DFT results

niobium tantalum titanium oxide glass (Ta/(Nb+Ta+Ti) = 0.3, Ti/(Nb+Ta+Ti) = 0.27) by r²SCAN+rVV10 (remark: a learned potential made the glass) → mean Born effective charge of niobium 6.18 e, mean Born effective charge of oxygen -2.52 e, mean Born effective charge of tantalum 6.51 e, mean Born effective charge of titanium 5.13 e
Sn-Hf-O glass (cation ratio Sn:Hf = 80:20) by r²SCAN+rVV10 (remark: a learned potential made the glass) → density 7.12 g/cm3
SrIn2As2 [P63/mmc], (10-10) surface by the study of adsorption in HSE06 (starting from r²SCAN's structures) → ΔE_H* (HSE06) -0.09 eV
SrPtZn [Pnma] by DFT (r2SCAN) → magnitude of C_Q(Zn) 8.83 MHz, highest-frequency Zn NQR line 2.62 MHz
W5Si3(101)/MgTi2O5(001) interface by r²SCAN+rVV10 (remark: this method failed a lab check: work of separation) → work of separation (WoS) 1.97 J/m^2
Zr4Ir3 [R-3m, #166] by DFT (r2SCAN) → wavelength of the dip in reflectivity 430 nm, reflectivity at the dip wavelength 38 %
Au3ScO6 [P-1, #2], F_O center, site 2i at 0.24 0.69 0.15 by r²SCAN with HSE06 band edges (remark: further charges may be stable) → 0–0 transition energy for hole capture starting from charge state 0 1.36 eV, Franck–Condon relaxation energy on hole trapping by the 0 charge state 0.42 eV, mean energy of the phonons coupled to hole capture by a centre of charge 0 52 meV, emission peak energy for radiative hole capture in charge state 0 0.94 eV
Ti6MnAl3 [P21/m, #11] by DFT (r2SCAN) → total magnetic moment per atom 0.00 μ_B/atom
MgZnO2 [Pmc21] by DFT (r2SCAN) → total magnetic moment per atom 0.00 μ_B/atom
AgScSnS3 [Pnma, #62] by DFT (r2SCAN) → computed E_g 1.22 eV
NaLaNiWO6 [P21/m, #11] by r²SCAN+U → absolute local spin moment on Ni including SOC 1.70 μB
Ni3Ti on amorphous ZrO2 by DFT (r2SCAN) (remark: a learned potential made the glass) → work function of the metal surface exposed by separating the interface 4.015 eV, unrelaxed interfacial separation energy per unit area 2.937 J/m^2